Computed values

* trigonal ZrSn<sub>2</sub>S<sub>5</sub>Se [P3m1]: rVV10 heat of formation -0.8 eV atom⁻¹
* KFePd3O8 [Cm]: r²SCAN calculated lowest direct bandgap 0.68 eV
* monoclinic dibismuth trimolybdenum dodecaoxide [P2<sub>1</sub>/c], hole carriers: r2SCAN + SOC maximum PF/τ at 300 K 6.9 ×10¹⁰ W/(m K² s), maximum PF/τ at 600 K 12 ×10¹⁰ W/(m K² s), maximum PF/τ at 900 K 14 ×10¹⁰ W/(m K² s)
* monoclinic TiPd<sub>4</sub>Zn<sub>3</sub> [P2<sub>1</sub>]: r²SCAN rigidity modulus 53 GPa, E 143 GPa
* Cs2CrF5 [P4/mmm]: r²SCAN (remark: doubtful) electron effective mass m* 1.45 mₑ
* orthorhombic Sr<sub>2</sub>BeO<sub>3</sub> [Cmce]: a model fitted to full electron-phonon transport (PBEsol, on bands fitted to HSE06's) n-type PF_max (averaged over directions, model fitted to full electron-phonon matrix elements) 1.8 μW/(cm K²)
* monoclinic CdTcO<sub>4</sub>Br [C2/m]: r²SCAN E<sub>hull</sub> 8 meV per atom, cohesive energy 4.25 eV atom⁻¹, mass density 3.97 g/cc
* RbTlWS4 [P21/m]: r2SCAN+rVV10 Rb-site V<sub>zz</sub> -2.80 ×10²¹ V/m², EFG asymmetry parameter η at the Rb site 0.63, magnitude of e²qQ/h at the Rb site 9.02 MHz, highest-frequency Rb NQR line 4.80 MHz, Tl-site V<sub>zz</sub> 2.08 ×10²¹ V/m², EFG asymmetry parameter η at the Tl site 0.15